r²SCAN predicts that the scandium titanium tantalum oxide ScTiTaO₆ [P4₂nm] has a largest electrons' part of the Pockels coefficient of 0.43 pm/V.
r²SCAN gives calcium oxyapatite (Ca₁₀O(PO₄)₆) a largest electrons' part of the Pockels coefficient of 0.54 pm/V.